Calculated properties

According to r2SCAN+rVV10, MgTe in P42/mnm has a net moment per formula unit of 0.00 μB.
According to r2SCAN, Gd6MnBi2 in P-62m, no. 189 has a net moment per formula unit of 44.1 μB.
According to HSE06, Ba2LaOsO6 in R-3 has a net moment per formula unit of 0.00 μB.
At the PBE level, Ta2VC2 in R-3m, no. 166 shows a net moment per formula unit of 0.00 μB.
According to PBEsol, CaPd3P in Pm-3m has a net moment per formula unit of 0.00 μB.
At the r2SCAN+rVV10 level, Np2Se4S in P42/nmc shows a net moment per formula unit of 6.97 μB.
According to r2SCAN, Na5Li2Hg in P4/nmm has a net moment per formula unit of 0.00 μB.
At the r2SCAN+rVV10 level, FePt in R-3m, no. 166 shows a net moment per formula unit of 3.27 μB.